First-principles data

- ZrIrRhNi (space group Pmmm): SevenNet-l3i5 (machine-learned potential) unit cell volume (4 atoms) 60.61 Å³
- In$_{2}$Sn (space group R$\bar{3}$m): DFT-r2SCAN cell volume V (hexagonal axes, Z = 3) 243.8 Å³
- Er$_{2}$Mn$_{3}$As$_{4}$ (space group P2$_{1}$/c): DFT-PBE conventional cell volume 323.1 Å³, number of atoms in the cell 18
- Re$_{3}$SnS$_{6}$Se$_{2}$ (space group P3m1): r²SCAN+D3(BJ) unit cell volume 239.1 Å³, number of atoms in the cell 12
- Sc$_{7}$InCr$_{8}$Te$_{8}$O$_{48}$ (space group P$\bar{1}$): r²SCAN+U conventional cell volume 808.6 Å³, number of atoms in the cell 72, volume per atom 11.23 Å³
- Ti$_{6}$IrS$_{2}$ (space group P$\bar{6}$2m): DFT-PBEsol unit cell volume (Z = 1) 132.7 Å³
- In(OH)$_{3}$ (space group Cc): r²SCAN+rVV10 unit-cell volume (Z = 4) 239.7 Å³
- In3AsSe2S (space group Pmn21): HSE06+D3 volume of the conventional unit cell 380.0 Å³, number of formula units Z 2
- Ti$_{2}$NiPd$_{3}$Si$_{2}$Ge$_{2}$ (space group C2): DFT-r2SCAN cell volume (Z = 2) 303.3 Å³
- LaAuSb (space group P6$_{3}$/mmc): r²SCAN+rVV10 unit-cell volume 319.8 Å³, number of formula units Z 4
- La$_{2}$Sc$_{2}$BiSb (space group I4mm): DFT-PBEsol volume of the conventional unit cell (Z = 2) 339.6 Å³
- FeTe (space group P63/mmc): DFT-PBEsol cell volume V 69.11 Å³, number of atoms in the cell 4, volume per atom 17.28 Å³
- Ca$_{4}$Al$_{2}$N (space group I4$_{1}$/amd): r²SCAN+D3(BJ)-ATM volume of the conventional unit cell (28 atoms) 659.2 Å³
- ScHf$_{5}$C$_{6}$ (space group P4/mmm): DFT-r2SCAN unit cell volume 150.1 Å³, number of formula units Z 1
- HfTa$_{5}$N$_{10}$ (space group Amm2): DFT-r2SCAN conventional cell volume 417.0 Å³, number of atoms in the cell 32
- BaSrHfTiO6 (space group F-43m): WC cell volume V 526.5 Å³, number of atoms in the cell 40, volume per atom 13.16 Å³
- Zr$_{2}$MnFe$_{3}$ (space group P6$_{3}$/mmc): DFT-r2SCAN volume of the unit cell 183.1 Å³, number of formula units Z 2
- Ga$_{4}$As$_{3}$N (space group P$\bar{4}$3m): DFT-PBEsol volume of the unit cell 154.9 Å³, number of formula units Z 1, volume per atom 19.37 Å³
- InBAsSb (space group R3m): LAK volume of the unit cell (hexagonal axes) 292.8 Å³, number of atoms in the cell 12, volume per atom 24.40 Å³
- Y$_{2}$IrPd$_{3}$ (space group R$\bar{3}$m): DFT-HSE06 cell volume V (hexagonal axes, 18 atoms) 330.3 Å³
- PtSiSb (space group Pbca): DFT-r2SCAN unit cell volume 468.2 Å³, number of formula units Z 8
- Nb$_{4}$Mn (space group I4/m): PET-OMat-S (machine-learned potential) conventional cell volume (10 atoms) 168.8 Å³
- Hf3PbO (space group Cmcm): DFT-PBEsol volume of the conventional unit cell 355.2 Å³, number of atoms in the cell 20
- Y2ZnSi (space group Amm2): PET-MAD-S 1.6 (machine-learned potential) unit cell volume 185.9 Å³, number of formula units Z 2, volume per atom 23.24 Å³
- Li$_{3}$NbO$_{4}$ (space group Cmcm): DFT-r2SCAN volume of the unit cell (32 atoms) 374.4 Å³
- Ti$_{2}$CoRh (space group Fm$\bar{3}$m): DFT-r2SCAN conventional cell volume (16 atoms) 226.4 Å³
- Re$_{2}$N (space group P6$_{3}$/mmc): PET-MAD-S 1.6 (machine-learned potential) conventional cell volume (6 atoms) 68.24 Å³
- VMoN$_{2}$ (space group Pmma): MACE-MPA-0 (machine-learned potential) unit cell volume 75.75 Å³, number of atoms in the cell 8, volume per atom 9.469 Å³
- Zn$_{2}$FeTaO$_{6}$ (space group R3): r²SCAN+U unit-cell volume (hexagonal axes, Z = 3) 320.1 Å³, volume per atom 10.67 Å³
- MgPd$_{2}$ (space group Pnma): DFT-r2SCAN unit-cell volume (Z = 4) 183.5 Å³
- CaIr$_{2}$In$_{2}$ (space group P2$_{1}$/m): rMS-RPBEl unit cell volume 221.8 Å³, number of atoms in the cell 10, volume per atom 22.18 Å³
- BeZnS$_{2}$ (space group P$\bar{4}$m2): DFT (LDA) unit cell volume (4 atoms) 64.42 Å³